Simulation summary

CdHg2ZnS4 in Cm
functional: HISS+SOC
cell volume V: 377.6 Å³
number of formula units Z: 2
volume per atom: 23.60 Å³

N2NbZr in P4/mmm, #123
functional: DFT (r2SCAN)
cell volume V: 45.52 Å³
number of formula units Z: 1
volume per atom: 11.38 Å³